Computed values

Within DFT (r2SCAN), Rb4SSe (R-3m) is found to have a volume of the conventional unit cell (hexagonal axes) of 743.5 Å³ and a number of formula units Z of 3.
epsilon-FeSi (P213) was studied in DFT-PBEsol, where its cell volume V (Z = 4) equals 86.51 Å³.
Within DFT (r2SCAN), KGaO2 (P63/mmc) is found to have a conventional cell volume of 96.29 Å³ and a number of atoms in the cell of 8.
Within DFT (r2SCAN), beta-Cu2V2O7 is found to have a volume of the unit cell of 584.8 Å³ and a number of formula units Z of 4.
Within hybrid DFT (HSE06), Ca7Cu8NiO16 (Fmm2) is found to have a cell volume V (Z = 4) of 1530 Å³.
Au2SnS2Se (Cmc21) was studied in DFT (LDA), where its conventional cell volume (Z = 4) equals 556.8 Å³ and its volume per atom equals 23.20 Å³.
TaTeBr9 (P21/m) was studied in r2SCAN+rVV10, where its unit-cell volume (Z = 2) equals 719.6 Å³ and its volume per atom equals 32.71 Å³.
In2SnSTe2 (P3m1) was studied in DFT (LDA), where its volume of the unit cell (Z = 1) equals 161.9 Å³.